DFT results

tetragonal Au₂Cu (No. 140) by MS-PBEl (remark: doubtful: it includes the strain energy of another functional's geometry) => energy of formation 0.04 eV/atom
cubic ZnSe (zinc selenide) (No. 216), diffusion of the In_Zn-V_Zn complex, zinc-blende, q = -1 by DFT-HSE06 => migration barrier (in all three dimensions) 1.38 eV, top of the highest hop in which the guest moves 1.12 eV